At the HSE06 hybrid DFT level, In$_{2}$CuAgSe$_{4}$ in I$\bar{4}$, tetragonal (at 4 GPa) shows a softest optical mode frequency at q = 0 (negative if unstable) of 32.19 1/cm.

At the r2SCAN+rVV10 level, In$_{2}$BaTe$_{2}$Se$_{2}$ in Cccm, orthorhombic shows a bulk modulus B of 27 GPa.

At the Boltzmann equation in the hybrid HSE06 level, Li4PbMnO6 in C2/c (temperature: 300) shows a mode-averaged phonon linewidth normalized by frequency at 300 K with the HSE06 hybrid functional of 8.5 %.

At the r2SCAN meta-GGA level, CoLa$_{8}$ in Fm$\bar{3}$m, cubic shows a magnetization M of 0.30 μB/atom.

According to PBEsol+DMFT, substitutional Mg on the Sc site (13-fold site) in Au$_{2}$CoSc$_{3}$ in P4/mmm, tetragonal (1 in 12) has a largest long-lived d-shell local moment in the paramagnetic state of 0.358 Bohr magnetons and a largest instantaneous d-shell magnetic moment of 1.462 Bohr magnetons.

According to r2SCAN+rVV10 with HSE06 band edges, Al on Sb's site in stibnite Sb2S3 in Pnma (site 4c at 0.35 0.25 0.96) (remark: further charges may be stable) has a trap level E$_{t}$ − E$_{v}$ (0/2-) of 1.53 eV and a trap depth E$_{c}$ − E$_{t}$ (0/2-) of 0.30 eV.

At the r2SCAN+rVV10 level, RhCa$_{2}$Sb$_{2}$ in C2/m, monoclinic shows an atomic volume of 24.7 A^3/atom.

At the HSE06 hybrid DFT level, substitutional S on the O site in WO$_{3}$ (tungsten trioxide) in P$\bar{4}$2$_{1}$m, tetragonal (site 4e at 0.24 0.74 0.51) (remark: further charges may be stable; The perfect crystal gains by a distortion that a defect or a carrier set off in another calculation, so it is probably unstable at 0 K, and these numbers are for the undistorted form) shows a trap level E$_{t}$ − E$_{v}$ (4+/0) of 2.17 eV and a trap depth E$_{c}$ − E$_{t}$ (4+/0) of 0.31 eV.

At the r2SCAN meta-GGA level, BaNi2S4 in P21/m (at 300 K) shows a lattice contribution to the thermal conductivity of 4.9 W m⁻¹ K⁻¹, a lattice thermal conductivity κ$_{pure}$ of isotopically pure material of 5.0 W m⁻¹ K⁻¹, a polycrystalline lattice thermal conductivity (100 nm grain size) of 3.3 W m⁻¹ K⁻¹, a lattice thermal diffusivity (D$_{lat}$) of 2.7 mm²/s, an isochoric volumetric heat capacity of 1.81 MJ/(m³ K) and an anharmonic phonon line width in % of frequency (heat-capacity-weighted average) of 1.1.

At the r2SCAN meta-GGA level, Zn$_{2}$Pd$_{4}$TiHf in P4/mmm, tetragonal shows a shear modulus of elasticity of 34.7 GPa, an elastic modulus of 97.4 GPa, a Poisson ratio (ν) of 0.40, a theoretical density of 10.6 g/cc, a bulk modulus of 166 GPa and a Ranganathan–Ostoja-Starzewski anisotropy index of 4.1.

At the r2SCAN meta-GGA level, SnAlMo$_{3}$Nb$_{3}$ in R3, rhombohedral shows an unscreened free-carrier plasma energy ħω_p of 1.94 eV, a minimum unscreened plasma energy over polarizations of 1.87 eV, a lowest plasmon frequency of 20.19 eV, a solar absorptance of an opaque sample of 39 %, a daylight transmittance of a 10 nm film of 16 % and a spectral extent of optical hyperbolicity of 0.00 eV.

At the r2SCAN+rVV10 level, Y$_{2}$H$_{2}$Br$_{3}$Cl in P3m1, trigonal shows an E$_{hull}$ of 1 meV per atom, a cohesive energy (E$_{coh}$) of 4.23 eV per atom and a theoretical density of 4.41 g/cc.

According to PET-OMat-S (machine-learned potential), AlNi$_{2}$Ca in R$\bar{3}$m, rhombohedral has a softest optical mode frequency at q = 0 (negative if unstable) of 113.0 1/cm.

At the r2SCAN shifted to the HSE06 gap level, Mg$_{7}$Eu$_{6}$H$_{26}$ in C2/m, monoclinic shows a theoretical E$_{onset}$ − E$_{g}$ of 0.14 eV, a direct optical absorption onset E$_{onset}$ at 10 μm⁻¹ of 2.40 eV, a 589 nm absorption coefficient due to k-conserving transitions of 0.022 per μm and an ideal solar cell efficiency η (thickness L = 0.5 μm, direct absorption) of 17.2 %.

At the r2SCAN, Reuss's bound at 300 K level, Al$_{3}$Pd$_{4}$Ge in R3, rhombohedral shows a r2SCAN Reuss-averaged bulk modulus at 300 K of 151.7 GPa.

According to r2SCAN meta-GGA, CuTaTiC in R3m, rhombohedral has a theoretical density of 9.428 g/cc, an average distance from each atom to its closest neighbor of 2.282 Å, an a of 3.061 Å, a lattice parameter c of 19.81 Å and a mean distance between the copper site and the 13 closest atoms of 2.934 Å.

At the PET-MAD-S 1.6+D3(BJ) (machine-learned potential) level, Nb$_{2}$La$_{2}$BaO$_{9}$ in I4/mmm, tetragonal (-0.5% uniaxial strain along [100]) shows an energy relative to the unstrained structure of 0.255 meV per atom and a uniaxial stress (+ tensile, − compressive) of -1.188 GPa.

According to r2SCAN meta-GGA, Sn$_{4}$IrY$_{2}$ in Amm2, orthorhombic has a n(Sn 5p) per atom summed over filled states of 2.7 and a mean energy of the filled tin 5p states measured from the Fermi level of -3.15 eV.

At the r2SCAN meta-GGA level, GaKGe in P6$_{3}$/mmc, hexagonal shows a directionally averaged hole effective mass (harmonic mean) of 0.072 mₑ.

According to r2SCAN+U, CrPuO3 in Pnma has a bulk modulus B of 196 GPa.

At the r2SCAN meta-GGA level, Au$_{3}$K$_{4}$I in R$\bar{3}$m, rhombohedral shows a shortest K–Au distance of 3.31 Å and a shortest K–I distance of 3.53 Å.

At the r2SCAN meta-GGA level, Be$_{2}$ZnNaF$_{8}$ in C2/m, monoclinic shows an atomic volume of 11.6 A^3/atom.

According to GGA-PBEsol, B4NP2As in Pmm2 has a theoretical band gap of 0.19 eV.

According to r2SCAN+SOC, Ba$_{2}$Si (dibarium silicide) in Pnma, orthorhombic (remark: The undoped crystal's own electrons and holes change the coefficient by 10 μV/K or more up to 10¹⁸ per cm³ at 300 K, up to 10¹⁹ at 600 K and up to 10²⁰ at 900 K, and the second set's often at heavier doping and lower temperature too. Those values, of which some even have their sign reversed, hang on the gap, and on giving electrons and holes the same relaxation time. r2SCAN usually makes a gap too narrow. HSE06 gives these bands a gap of 0.32 eV) has an undoped electrical conductivity over relaxation time along the c axis at 300 K of 0.023 ×10¹⁸ per Ω m s, an undoped electrical conductivity over relaxation time along the c axis at 600 K of 0.35 ×10¹⁸ per Ω m s and an undoped electrical conductivity over relaxation time along the c axis at 900 K of 1.3 ×10¹⁸ per Ω m s.

According to r2SCAN+rVV10, C$_{14}$H$_{13}$NO$_{6}$Zn in P$\bar{1}$, triclinic has a mean Bader atomic volume of nitrogen of 12.9 Å³, a mean Bader atomic volume of hydrogen of 4.8 Å³, a mean Bader atomic volume of zinc of 10.0 Å³, a mean Bader atomic volume of carbon of 9.5 Å³ and a mean Bader atomic volume of oxygen of 16.4 Å³.

At the r2SCAN+U level, Mg14TiVO16 in Pmmm shows a B/G of 1.30, a speed of sound (longitudinal) of 9.45 km/s, a transverse sound velocity of 5.82 km/s, a Debye-averaged speed of sound of 6.42 km/s, a T$_{D}$ of 903 K and a minimum lattice thermal conductivity of 2.6 W m⁻¹ K⁻¹.

At the r2SCAN+SOC level, CrCo$_{3}$Mg$_{2}$S$_{8}$ in R$\bar{3}$m, rhombohedral shows a magnetocrystalline anisotropy constant of -0.014 MJ/m³ and a magnetic anisotropy ΔE of -0.021 meV per magnetic atom.

At the r2SCAN meta-GGA level, Ca5Si2O8(SO4) in Pnma shows an effective electron mass in the a direction of 0.57 mₑ, an electron mass parallel to the b-axis of 0.58 mₑ and an electron mass parallel to the c-axis of 0.60 mₑ.

According to r2SCAN meta-GGA, AuBa$_{2}$Ge$_{3}$ in Fmmm, orthorhombic (remark: metallic, and in good metals electrons carry most of the heat) has a B/G of 1.46, a speed of sound (longitudinal) of 3.84 km/s, a transverse sound velocity of 2.30 km/s, a Debye-averaged speed of sound of 2.54 km/s, a T$_{D}$ of 249 K and a minimum lattice thermal conductivity of 0.51 W m⁻¹ K⁻¹.

At the r2SCAN+rVV10 level, BiY$_{3}$ in P4$_{2}$/n, tetragonal shows a DOS(E$_{F}$) of 0.75 per eV per atom.

According to r2SCAN meta-GGA, Sc4Ni3Si in Pmm2 has a bulk modulus B of 99 GPa.

According to r2SCAN meta-GGA, La2RuRh3Si4 in P-4m2 has a resistivity × MFP, worst axis of 22.9 ×10⁻¹⁶ Ω m².